C8H24Cl2S2Sb2Sn [P21/c]
functional: r2SCAN+rVV10
zz component of the S electric-field-gradient tensor in its principal axis system: 18.6 ×10²¹ V/m²
(Vxx − Vyy)/Vzz at the S site: 0.47
magnitude of the S quadrupole coupling constant: 31.2 MHz
highest S NQR frequency: 16.2 MHz
zz component of the Cl electric-field-gradient tensor in its principal axis system: 9.25 ×10²¹ V/m²
(Vxx − Vyy)/Vzz at the Cl site: 0.25

C8H20Cl2CoN4O4 [P-1]
functional: r2SCAN+rVV10
zz component of the Co electric-field-gradient tensor in its principal axis system: 11.4 ×10²¹ V/m²
(Vxx − Vyy)/Vzz at the Co site: 0.08
magnitude of the Co quadrupole coupling constant: 116 MHz
highest Co NQR frequency: 24.8 MHz
zz component of the Cl electric-field-gradient tensor in its principal axis system: 4.92 ×10²¹ V/m²
(Vxx − Vyy)/Vzz at the Cl site: 0.36

Sr2RhH7 [C2/c]
functional: DFT (r2SCAN)
zz component of the Rh electric-field-gradient tensor in its principal axis system: 2.49 ×10²¹ V/m²
(Vxx − Vyy)/Vzz at the Rh site: 0.51

CsCoHfS3 [P21/m]
functional: DFT (r2SCAN)
zz component of the Cs electric-field-gradient tensor in its principal axis system: -10.6 ×10²¹ V/m²
(Vxx − Vyy)/Vzz at the Cs site: 0.55
magnitude of the Cs quadrupole coupling constant: 0.876 MHz
highest Cs NQR frequency: 0.182 MHz
zz component of the Co electric-field-gradient tensor in its principal axis system: 1.85 ×10²¹ V/m²
(Vxx − Vyy)/Vzz at the Co site: 0.41

ZrAt2Br [Cmcm]
functional: r2SCAN+rVV10
zz component of the Zr electric-field-gradient tensor in its principal axis system: -10.7 ×10²¹ V/m²
(Vxx − Vyy)/Vzz at the Zr site: 0.30
magnitude of the Zr quadrupole coupling constant: 45.7 MHz
highest Zr NQR frequency: 13.5 MHz
zz component of the At electric-field-gradient tensor in its principal axis system: 43.6 ×10²¹ V/m²
(Vxx − Vyy)/Vzz at the At site: 0.88

Ba2MgB6O12 [R-3]
functional: DFT (r2SCAN)
zz component of the Ba electric-field-gradient tensor in its principal axis system: 7.06 ×10²¹ V/m²
(Vxx − Vyy)/Vzz at the Ba site: 0.00
magnitude of the Ba quadrupole coupling constant: 40.3 MHz
highest Ba NQR frequency: 20.1 MHz
zz component of the Mg electric-field-gradient tensor in its principal axis system: -0.62 ×10²¹ V/m²
(Vxx − Vyy)/Vzz at the Mg site: 0.00

Ti3CuC [Cmcm]
functional: DFT (r2SCAN)
zz component of the Cu electric-field-gradient tensor in its principal axis system: -3.33 ×10²¹ V/m²
(Vxx − Vyy)/Vzz at the Cu site: 0.95
magnitude of the Cu quadrupole coupling constant: 17.7 MHz
highest Cu NQR frequency: 10.1 MHz
zz component of the C electric-field-gradient tensor in its principal axis system: 0.30 ×10²¹ V/m²
(Vxx − Vyy)/Vzz at the C site: 0.64

Y2Mo2Si2C [C2/m]
functional: DFT (r2SCAN)
zz component of the Y electric-field-gradient tensor in its principal axis system: 2.09 ×10²¹ V/m²
(Vxx − Vyy)/Vzz at the Y site: 0.17
zz component of the Mo electric-field-gradient tensor in its principal axis system: -9.77 ×10²¹ V/m²
(Vxx − Vyy)/Vzz at the Mo site: 0.63
magnitude of the Mo quadrupole coupling constant: 5.20 MHz
highest Mo NQR frequency: 1.46 MHz

Ca2Cu3Ga4Al [P-4m2]
functional: DFT (r2SCAN)
zz component of the Ca electric-field-gradient tensor in its principal axis system: 1.35 ×10²¹ V/m²
(Vxx − Vyy)/Vzz at the Ca site: 0.18
magnitude of the Ca quadrupole coupling constant: 1.33 MHz
highest Ca NQR frequency: 0.285 MHz
zz component of the Al electric-field-gradient tensor in its principal axis system: -0.83 ×10²¹ V/m²
(Vxx − Vyy)/Vzz at the Al site: 0.00

Sr3Pd3Zn [C2/m]
functional: DFT (r2SCAN)
zz component of the Zn electric-field-gradient tensor in its principal axis system: 2.59 ×10²¹ V/m²
(Vxx − Vyy)/Vzz at the Zn site: 0.10
magnitude of the Zn quadrupole coupling constant: 7.63 MHz
highest Zn NQR frequency: 2.28 MHz

BaAc2Mn2O7 [I4/mmm]
functional: r2SCAN+U
zz component of the Ba electric-field-gradient tensor in its principal axis system: 6.39 ×10²¹ V/m²
(Vxx − Vyy)/Vzz at the Ba site: 0.00
magnitude of the Ba quadrupole coupling constant: 36.5 MHz
highest Ba NQR frequency: 18.2 MHz
zz component of the Mn electric-field-gradient tensor in its principal axis system: 1.77 ×10²¹ V/m²
(Vxx − Vyy)/Vzz at the Mn site: 0.00

LaMgIn2 [Cmcm]
functional: DFT (r2SCAN)
zz component of the La electric-field-gradient tensor in its principal axis system: 6.78 ×10²¹ V/m²
(Vxx − Vyy)/Vzz at the La site: 0.77
magnitude of the La quadrupole coupling constant: 33.8 MHz
highest La NQR frequency: 6.79 MHz
zz component of the Mg electric-field-gradient tensor in its principal axis system: -0.24 ×10²¹ V/m²
(Vxx − Vyy)/Vzz at the Mg site: 0.86

Sc2AgAu2Zn3 [P-4m2]
functional: DFT (r2SCAN)
zz component of the Sc electric-field-gradient tensor in its principal axis system: -0.53 ×10²¹ V/m²
(Vxx − Vyy)/Vzz at the Sc site: 0.71
magnitude of the Sc quadrupole coupling constant: 2.81 MHz
highest Sc NQR frequency: 0.570 MHz

Pb6SeS5 [C2/m]
functional: r2SCAN+rVV10
zz component of the Se electric-field-gradient tensor in its principal axis system: -0.67 ×10²¹ V/m²
(Vxx − Vyy)/Vzz at the Se site: 0.68

Ba2AuZnN [P21/m]
functional: r2SCAN+rVV10
zz component of the Zn electric-field-gradient tensor in its principal axis system: -13.6 ×10²¹ V/m²
(Vxx − Vyy)/Vzz at the Zn site: 0.70
magnitude of the Zn quadrupole coupling constant: 40.1 MHz
highest Zn NQR frequency: 11.1 MHz
zz component of the N electric-field-gradient tensor in its principal axis system: 1.88 ×10²¹ V/m²
(Vxx − Vyy)/Vzz at the N site: 0.30

YPd4Ge2 [P42/mnm]
functional: DFT (r2SCAN)
zz component of the Ge electric-field-gradient tensor in its principal axis system: -1.00 ×10²¹ V/m²
(Vxx − Vyy)/Vzz at the Ge site: 0.19
magnitude of the Ge quadrupole coupling constant: 4.74 MHz
highest Ge NQR frequency: 0.788 MHz

K3CdB5O10 [P21/c]
functional: DFT (r2SCAN)
zz component of the Cd electric-field-gradient tensor in its principal axis system: 7.06 ×10²¹ V/m²
(Vxx − Vyy)/Vzz at the Cd site: 0.90

YFeCoSi2 [I-4m2]
functional: DFT (r2SCAN)
zz component of the Y electric-field-gradient tensor in its principal axis system: -4.39 ×10²¹ V/m²
(Vxx − Vyy)/Vzz at the Y site: 0.00
zz component of the Fe electric-field-gradient tensor in its principal axis system: -0.42 ×10²¹ V/m²
(Vxx − Vyy)/Vzz at the Fe site: 0.00
zz component of the Co electric-field-gradient tensor in its principal axis system: -1.56 ×10²¹ V/m²
(Vxx − Vyy)/Vzz at the Co site: 0.00

CaNiGe [C2/m]
functional: DFT (r2SCAN)
zz component of the Ca electric-field-gradient tensor in its principal axis system: -1.73 ×10²¹ V/m²
(Vxx − Vyy)/Vzz at the Ca site: 0.77
magnitude of the Ca quadrupole coupling constant: 1.70 MHz
highest Ca NQR frequency: 0.342 MHz
zz component of the Ni electric-field-gradient tensor in its principal axis system: -3.17 ×10²¹ V/m²
(Vxx − Vyy)/Vzz at the Ni site: 0.58

LiBaGaN2 [C2/m]
functional: DFT (r2SCAN)
zz component of the Li electric-field-gradient tensor in its principal axis system: 0.103 ×10²¹ V/m²
(Vxx − Vyy)/Vzz at the Li site: 0.57
magnitude of the Li quadrupole coupling constant: 0.100 MHz
highest Li NQR frequency: 0.053 MHz
zz component of the Ba electric-field-gradient tensor in its principal axis system: -20.4 ×10²¹ V/m²
(Vxx − Vyy)/Vzz at the Ba site: 0.83

Y2Ni3Ge [P63/mmc]
functional: DFT (r2SCAN)
zz component of the Ge electric-field-gradient tensor in its principal axis system: 1.80 ×10²¹ V/m²
(Vxx − Vyy)/Vzz at the Ge site: 0.00
magnitude of the Ge quadrupole coupling constant: 8.54 MHz
highest Ge NQR frequency: 1.42 MHz

AgPtIrO6 [P-31c]
functional: DFT (r2SCAN)
zz component of the Ag electric-field-gradient tensor in its principal axis system: 3.18 ×10²¹ V/m²
zz component of the O electric-field-gradient tensor in its principal axis system: -10.2 ×10²¹ V/m²
(Vxx − Vyy)/Vzz at the O site: 0.27
magnitude of the O quadrupole coupling constant: 6.33 MHz
highest O NQR frequency: 1.87 MHz

Mg2GaSi [P21/m]
functional: DFT (r2SCAN)
zz component of the Ga electric-field-gradient tensor in its principal axis system: -2.25 ×10²¹ V/m²
(Vxx − Vyy)/Vzz at the Ga site: 0.32
magnitude of the Ga quadrupole coupling constant: 9.30 MHz
highest Ga NQR frequency: 4.73 MHz
zz component of the Si electric-field-gradient tensor in its principal axis system: 0.95 ×10²¹ V/m²
(Vxx − Vyy)/Vzz at the Si site: 0.97

CaZr2Zn9 [R-3m]
functional: DFT (r2SCAN)
zz component of the Zr electric-field-gradient tensor in its principal axis system: 3.54 ×10²¹ V/m²
(Vxx − Vyy)/Vzz at the Zr site: 0.00
magnitude of the Zr quadrupole coupling constant: 15.1 MHz
highest Zr NQR frequency: 4.53 MHz